crystal, symmetry, case, theory, remark, result
Cu3Au(111)/Ta2O5(100), -, -, r2SCAN+rVV10 with HSE06 band edges, -, E_c − E_F at the interface 0.581 eV
U3Ag2S8, "C2/m, monoclinic", -, r2SCAN+rVV10, -, total spin magnetization with SOC 1.85 μB per formula unit
SnAuEu, "Imm2, orthorhombic", -, r²SCAN, -, avg. Bader charge (Eu) 1.35 e; avg. Bader charge (Au) -1.12 e; avg. Bader charge (Sn) -0.23 e
Al2Ca3N4, "C2/c, monoclinic", -, r²SCAN, -, average ħω_LO 65 meV
Ca2GaGeN, P21/m, electrons, r2SCAN with spin–orbit coupling, "The undoped crystal's own electrons and holes change the coefficient by 10 μV/K or more up to 10¹⁹ per cm³ at 300 K, up to 10²⁰ at 600 K and up to 10²⁰ at 900 K, and the second set's often at heavier doping and lower temperature too. Those values, of which some even have their sign reversed, hang on the gap, and on giving electrons and holes the same relaxation time. r2SCAN usually makes a gap too narrow. HSE06 gives these bands a gap of 0.42 eV", thermopower at 900 K for a doping level of 1e+18 cm⁻³ 87 μV K⁻¹; thermopower at 900 K for a doping level of 1e+19 cm⁻³ 75 μV K⁻¹; thermopower at 900 K for a doping level of 1e+20 cm⁻³ -58 μV K⁻¹; thermopower at 900 K for a doping level of 1e+21 cm⁻³ -115 μV K⁻¹
Au2Cu5Mn, "I4/mmm, tetragonal", -, r²SCAN, -, magnitude of the spin contribution to the manganese magnetic moment in the presence of SOC 3.91 Bohr magnetons
Zn9Au2Ag3, "C2/m, monoclinic", -, r²SCAN, -, density of states at the Fermi level 0.23 per eV per atom
Cu5Rh3, "R-3m, rhombohedral", -, r²SCAN, -, saturation magnetization 0.11 T; spin polarization at the Fermi level -32 %
HfBeN2, "P3m1, trigonal", -, HSE, -, theoretical smallest direct gap 3.90 eV; theoretical fundamental gap including spin–orbit effects 3.06 eV
Rb4P21I, Cmcm, -, r2SCAN+rVV10, -, elastic constant C11 87.8 GPa; elastic constant C12 11.1 GPa; elastic constant C13 8.4 GPa; elastic constant C22 20.2 GPa; elastic constant C23 3.9 GPa; elastic constant C33 62.2 GPa
Al2Ta, "Cmcm, orthorhombic", -, r²SCAN, -, V_zz at the Ta nucleus -23.7 ×10²¹ V/m²; η of the EFG at Ta 0.63; Ta NQCC (absolute value) 1818 MHz; highest pure quadrupole resonance frequency of tantalum 373 MHz
SrBa2B2S6, "C2/m, monoclinic", -, r2SCAN+rVV10, -, elastic constant C11 96.6 GPa; elastic constant C12 15.3 GPa; elastic constant C13 28.4 GPa; elastic constant C22 97.0 GPa; elastic constant C23 31.9 GPa; elastic constant C33 51.7 GPa